10H-ZnS (P63mc) | r2SCAN with HSE06 band edges | p-type Fermi-level pinning energy relative to the valence band maximum -0.34 eV | n-type pinning energy below the conduction band minimum 0.17 eV